Task: estimate the PBEsol, for the best-conducting or the mean polarisation result for Ti$_{2}$O$_{2}$N (C2/m) (wavelength: 555, thickness: 200).
Answer: energy ħω_pl of the lowest plasma resonance (highest-conductivity or mean polarisation) 1.84 eV

Task: estimate the r²SCAN, for the best-conducting or the mean polarisation result for Mg$_{2}$IrSn (P6$_{3}$/mmc) (remark: above a zero of ε1 at 3.14 eV that is too damped to count).
Answer: energy ħω_pl of the lowest plasma resonance (highest-conductivity or mean polarisation) 14.59 eV